Calculated properties

crystal; space group; method; result
Ca2YRh9; R-3m; DFT (r2SCAN); "nearest neighbours (Rh–Rh) 2.59 Å; nearest neighbours (Y–Rh) 3.02 Å; nearest neighbours (Ca–Rh) 3.04 Å"
tetragonal HfNbZn2; P4/mmm, No. 123; DFT (r2SCAN); "nearest neighbours (Hf–Zn) 2.85 Å; nearest neighbours (Nb–Zn) 2.85 Å"